| Compound | Space group | System | Method | Cost of the cheapest exchange of two atoms by a learned potential [eV] | Height of the lowest other order in a small cell by a learned potential [meV per atom] |
|---|---|---|---|---|---|
| CuFeO5P | C2/c, no. 15 | pair: Cu Fe | a learned potential | 0.61 | 30 |